According to r2SCAN+rVV10, Rb₂SnTe₅ (space group I4/mcm) has an E_f of -0.7 eV atom⁻¹. According to r2SCAN+rVV10, BeICl (space group I4₁/acd) has an E_f of -1.2 eV atom⁻¹. At the r2SCAN meta-GGA level, BaAuSb₂ (space group P2₁/m) shows an E_f of -0.7 eV atom⁻¹. According to DFT (PBE), Cu3Au-type PaIr₃ has an E_f of -0.8 eV atom⁻¹.